Calculated properties

Crystal	Symmetry	Method	Result
Zr<sub>2</sub>Co<sub>2</sub>Ga	C2/c, No. 15	r2SCAN with spin–orbit coupling	orbital moments (spins along b, Zr) -0.001 μB; orbital moments (spins along b, Co) 0.046 μB
SrPtIrO<sub>6</sub>	P312, No. 149	r2SCAN with spin–orbit coupling	orbital moments (spins along c, Pt) 0.036 μB; orbital moments (spins along [1 −1 0], Pt) 0.045 μB
V3Co3Ga2	Pn-3m	r2SCAN with spin–orbit coupling	orbital moments (spins along a, Co) 0.029 μB
Sc<sub>3</sub>Mg<sub>2</sub>Co	Cmmm, No. 65	r2SCAN with spin–orbit coupling	orbital moments (spins along c, Co) 0.020 μB
Sc<sub>4</sub>Co<sub>2</sub>CuGa	R-3m, No. 166	r2SCAN with spin–orbit coupling	orbital moments (spins along c, Co) 0.052 μB; orbital moments (spins along c, Cu) -0.002 μB; orbital moments (spins along a, Co) 0.052 μB; orbital moments (spins along a, Cu) -0.002 μB
LaCoSb	Cmcm, No. 63	r2SCAN with spin–orbit coupling	orbital moments (spins along c, Co) 0.104 μB; orbital moments (spins along a, Co) 0.101 μB
ScCoCuIn	F-43m	r2SCAN with spin–orbit coupling	orbital moments (spins along c, Co) 0.065 μB; orbital moments (spins along a, Co) 0.066 μB
Ba<sub>2</sub>YCu<sub>2</sub>CoO<sub>7</sub>	Pmmm, No. 47	r2SCAN with spin–orbit coupling	orbital moments (spins along b, Cu) 0.020 μB; orbital moments (spins along b, Co) 0.097 μB; orbital moments (spins along c, Cu) 0.064 μB; orbital moments (spins along c, Co) 0.093 μB
HfCoIr	Imma, No. 74	r2SCAN with spin–orbit coupling	orbital moments (spins along b, Co) 0.113 μB; orbital moments (spins along c, Co) 0.111 μB
V<sub>2</sub>Ni<sub>3</sub>Ru	Cmmm, No. 65	r2SCAN with spin–orbit coupling	orbital moments (spins along b, V) -0.007 μB; orbital moments (spins along c, V) -0.008 μB
CrRh2	P63/mmc	r2SCAN with spin–orbit coupling	orbital moments (spins along c, Rh) 0.006 μB
HfFeAs	P4/nmm	r2SCAN with spin–orbit coupling	orbital moments (spins along c, Fe) 0.064 μB; orbital moments (spins along c, As) -0.004 μB; orbital moments (spins along a, Fe) 0.092 μB
TiNiRhPt	Pmmm, No. 47	r2SCAN with spin–orbit coupling	orbital moments (spins along c, Ti) -0.004 μB; orbital moments (spins along b, Ni) 0.029 μB
YMnCo3B	P6/mmm	r2SCAN with spin–orbit coupling	orbital moments (spins along c, Co) 0.069 μB; orbital moments (spins along a, Co) 0.063 μB
Zr<sub>2</sub>FeIr<sub>3</sub>Si<sub>4</sub>	P-4m2, No. 115	r2SCAN with spin–orbit coupling	orbital moments (spins along c, Fe) 0.005 μB; orbital moments (spins along a, Zr) -0.002 μB; orbital moments (spins along a, Fe) 0.127 μB
CaMnIrSi<sub>2</sub>	I-4m2, No. 119	r2SCAN with spin–orbit coupling	orbital moments (spins along c, Mn) 0.058 μB; orbital moments (spins along a, Mn) 0.057 μB